1. monoclinic Ca6S5Se (C2/m): DFT-r2SCAN conventional cell volume (24 atoms) 566.2 Å³, volume per atom 23.59 Å³
2. Ta2N (I41/amd): PET-OMAD-S (machine-learned potential) unit cell volume (Z = 4) 157.1 Å³